First-principles data

orthorhombic dimolybdenum carbide (101)/trigonal InSiTe<sub>3</sub>(0001) by r²SCAN+rVV10 (remark: this method failed a lab check: work of separation) → interface separation energy 2.11 J/m2
cubic titanium carbide (100)/cubic tantalum nitride (100) by r²SCAN+rVV10 → interface separation energy 4.50 J/m2, d<sub>min</sub> (film–substrate) 2.16 Å, contact potential difference Φ(film) − Φ(substrate) 1.42 eV
cubic strontium chloride (111)/trigonal BaMg<sub>2</sub>Sb<sub>2</sub>(0001) by r²SCAN+rVV10 → interface separation energy 0.605 J/m2, d<sub>min</sub> (film–substrate) 2.48 Å, interfacial dipole energy -0.0594 eV
cubic sodium chloride (100)/cubic aluminum phosphide (110), coincidence cell 2 by r²SCAN+rVV10 → interface separation energy 0.257 J/m2, d<sub>min</sub> (film–substrate) 2.37 Å, interfacial dipole energy -1.47 eV
P63/mmc BN(0001) on I41/amd BaCu2O2(101) by r²SCAN+rVV10 → interface separation energy 0.33 J/m2, d<sub>min</sub> (film–substrate) 3.12 Å, interfacial dipole energy 0.09 eV
R-3m PtCoO2(01-12) on F-43m GaAs(110) by r²SCAN+rVV10 (remark: this method failed a lab check: work of separation) → interface separation energy 1.02 J/m2
W(110) on TaN(10−11) (ε-TaN structure) by r²SCAN+rVV10 → work of interfacial separation per unit area 4.20 J/m2, work of adhesion (lesser of the work of separation and twice the metal surface energy) 4.20 J/m2, Young's contact angle 85.8 °, interfacial distance 1.48 Å
rutile-type ruthenium dioxide (110)/rhombohedral nickel carbide (10-14), coincidence cell 2 by r²SCAN+rVV10 → interface separation energy 2.55 J/m2, d<sub>min</sub> (film–substrate) 1.84 Å, contact potential difference Φ(film) − Φ(substrate) 1.17 eV
P-3m1 CaMg2N2(0001) on Fm-3m NaBr(100) by r²SCAN+rVV10 → interface separation energy 0.281 J/m2, d<sub>min</sub> (film–substrate) 2.93 Å, interfacial dipole energy 0.184 eV
tetragonal Sr<sub>2</sub>Nb<sub>5</sub>O<sub>9</sub>(001)/tetragonal mercuric iodide (001) by r²SCAN+rVV10 (remark: this method failed a lab check: work of separation) → interface separation energy 1.52 J/m2
R-3m RbLaS2(10-14) on Fm-3m MgO(100) by r²SCAN+rVV10 → interface separation energy 0.525 J/m2, d<sub>min</sub> (film–substrate) 2.55 Å, interfacial dipole energy 0.116 eV
P4/mmm NbIr(101) on Fd-3m Mg2GeO4(111) by r²SCAN+rVV10 (remark: this method failed a lab check: work of separation) → interface separation energy 3.16 J/m2
face-centered cubic actinium(111)/rhombohedral RbLuSe<sub>2</sub>(0001) by r²SCAN+rVV10 (remark: this method failed a lab check: work of separation) → interface separation energy 0.176 J/m2
tetragonal tin dioxide (100)/hexagonal aluminum nitride (10-10) by r²SCAN+rVV10 → interface separation energy 2.76 J/m2, d<sub>min</sub> (film–substrate) 1.82 Å, interfacial dipole energy 2.12 eV
hexagonal Zr<sub>5</sub>Si<sub>3</sub>(0001)/rhombohedral alumina(0001) by r²SCAN+rVV10 (remark: this method failed a lab check: work of separation) → interface separation energy 2.81 J/m2
rhombohedral boron subarsenide (10-11)/cubic indium phosphide (110) by r²SCAN+rVV10 → interface separation energy 2.02 J/m2, d<sub>min</sub> (film–substrate) 2.03 Å, interfacial dipole energy 0.898 eV
orthorhombic Ru<sub>4</sub>Si<sub>3</sub>(010)/CsCl-type YAg(111) by r²SCAN+rVV10 → interface separation energy 2.87 J/m2, d<sub>min</sub> (film–substrate) 2.54 Å, contact potential difference Φ(film) − Φ(substrate) 2.22 eV
cubic silicon(110)/monoclinic SrBi<sub>2</sub>O<sub>4</sub>(100) by r²SCAN+rVV10 → interface separation energy 0.725 J/m2, d<sub>min</sub> (film–substrate) 1.62 Å, interfacial dipole energy 1.69 eV
rhombohedral manganese titanate (0001)/hexagonal BaAgP(0001) by r²SCAN+rVV10 → interface separation energy 1.09 J/m2, d<sub>min</sub> (film–substrate) 2.53 Å, interfacial dipole energy 1.16 eV
orthorhombic red lead (110)/cubic strontium fluoride (111) by r²SCAN+rVV10 → interface separation energy 0.282 J/m2, d<sub>min</sub> (film–substrate) 2.66 Å, interfacial dipole energy 0.187 eV
cubic magnesium selenide (100)/orthorhombic perovskite yttrium scandate (001) by r²SCAN+rVV10 → interface separation energy 1.12 J/m2, d<sub>min</sub> (film–substrate) 2.00 Å, interfacial dipole energy 0.159 eV
monoclinic zirconium triselenide (001)/pyrochlore-type lanthanum zirconate (110) by r²SCAN+rVV10 → interface separation energy 0.28 J/m2, d<sub>min</sub> (film–substrate) 3.07 Å, interfacial dipole energy -0.19 eV
cubic LaPb<sub>3</sub>(110)/orthorhombic antiperovskite Ca<sub>3</sub>AsN(100) by r²SCAN+rVV10 (remark: this method failed a lab check: work of separation) → interface separation energy 1.36 J/m2
hexagonal zinc oxide (11-20)/CrVO4-type indium vanadate (011) by r²SCAN+rVV10 → interface separation energy 0.964 J/m2, d<sub>min</sub> (film–substrate) 2.00 Å, interfacial dipole energy -0.752 eV
cubic TiIr<sub>3</sub>(100)/tetragonal barium calcium tungstate (110) by r²SCAN+rVV10 (remark: this method failed a lab check: work of separation) → interface separation energy 1.99 J/m2
bct indium(101)/tetragonal silver indium sulfide (101) by r²SCAN+rVV10 (remark: this method failed a lab check: work of separation) → interface separation energy 0.79 J/m2
tetragonal TiAlN<sub>2</sub>(001) [rock salt (100)]/α-SrTa<sub>2</sub>O<sub>6</sub>(100) by r²SCAN+rVV10 (remark: this method failed a lab check: work of separation) → interface separation energy 1.37 J/m2
tetragonal copper zinc germanium selenide (101)/rhombohedral alumina(01-12) by r²SCAN+rVV10 → interface separation energy 0.614 J/m2, d<sub>min</sub> (film–substrate) 1.88 Å, interfacial dipole energy 0.890 eV
Pnma SrZnO2(100) on C2/c LuNbO4(010) by r²SCAN+rVV10 → interface separation energy 1.14 J/m2, d<sub>min</sub> (film–substrate) 2.09 Å, interfacial dipole energy -2.32 eV
Cu3Au(111) on Sr-ended SrZrO3(101) (orthorhombic perovskite structure) by r²SCAN+rVV10 (remark: this method failed a lab check: a work of adhesion's change between two substrates) → work of interfacial separation per unit area 1.38 J/m2, work of adhesion (lesser of the work of separation and twice the metal surface energy) 1.38 J/m2, Young's contact angle 99 °
Pmmn CuTe(001) on P-3m1 PtSe2(0001) by r²SCAN+rVV10 → interface separation energy 0.32 J/m2, d<sub>min</sub> (film–substrate) 3.62 Å, contact potential difference Φ(film) − Φ(substrate) -0.10 eV
nickel monoaluminide (110) on a rhombohedral perovskite-structured lanthanum aluminate (10−10) substrate by r²SCAN+rVV10 (remark: this method failed a lab check: a work of adhesion's change between two substrates) → work of interfacial separation per unit area 0.92 J/m2, work of adhesion (lesser of the work of separation and twice the metal surface energy) 0.92 J/m2, Young's contact angle 123 °